Calculated properties

copper germanide (I4/mmm) was studied in DFT (r2SCAN), where its maximum ρλ over the transport axes equals 11.5 ×10⁻¹⁶ Ω m².